Calculated properties

GGA-PBEsol predicts that Al₂As₆Ga₃In [P3m1] has a unit cell volume (Z = 1) of 283.2 Å³.